Simulation summary

With DFT-PBEsol, we obtain for Hf4Ni [Ibam] a cell volume V (Z = 4) of 386.6 Å³.
With DFT-r2SCAN, we obtain for sodium trivanadate [P21/m, monoclinic] a cell volume V (Z = 2) of 298.3 Å³ and a volume per atom of 12.43 Å³.
With r²SCAN+rVV10, we obtain for Co3FeNb2O9 [P-3] a cell volume V of 319.8 Å³ and a number of atoms in the cell of 30.
Calculations on tungsten dinitride [P-6m2, hexagonal] with DFT-r2SCAN yield a cell volume V of 28.55 Å³, a number of atoms in the cell of 3 and a volume per atom of 9.516 Å³.
Calculations on tantalum(IV) oxide [P-3m1, trigonal] with r²SCAN+D3(BJ) yield a cell volume V (3 atoms) of 37.37 Å³.
Calculations on TiTaAl2 [Cmmm] with MS2 yield a cell volume V (8 atoms) of 129.4 Å³.
With DFT-PBEsol, we obtain for CoCuIn2 [P-6m2] a cell volume V (Z = 1) of 65.22 Å³ and a volume per atom of 16.30 Å³.
Calculations on Y2Mo3Ge4 [Pnma, orthorhombic] with DFT-r2SCAN yield a cell volume V (36 atoms) of 637.9 Å³.
Calculations on BiCuInSe4 [I-4m2, tetragonal] with r²SCAN+rVV10 yield a cell volume V (Z = 2) of 340.3 Å³.
Calculations on SrCaF4 [P4/mmm, tetragonal] with DFT (LDA) yield a cell volume V of 82.86 Å³ and a number of formula units Z of 1.
With DFT-PBEsol, we obtain for Na2O [Fm-3m] a cell volume V of 169.0 Å³ and a number of formula units Z of 4.
With DFT-r2SCAN, we obtain for Mg13Al16 [I-43m, cubic] a cell volume V of 1112 Å³, a number of formula units Z of 2 and a volume per atom of 19.17 Å³.
Calculations on La2Pt2Pd4B [I4/mmm, tetragonal] with MACE-MPA-0 (machine-learned potential) yield a cell volume V of 319.3 Å³ and a number of formula units Z of 2.
Calculations on Cu2HgTiSSe3 [Cm, monoclinic] with DFT-PBEsol yield a cell volume V of 350.5 Å³, a number of formula units Z of 2 and a volume per atom of 21.90 Å³.
Calculations on ScCu2Ga [P63/mmc, hexagonal] with DFT-r2SCAN yield a cell volume V (8 atoms) of 120.8 Å³.
With DFT-PBEsol, we obtain for InCuO [Cmme, orthorhombic] (remark: doubtful) a cell volume V (Z = 4) of 204.3 Å³.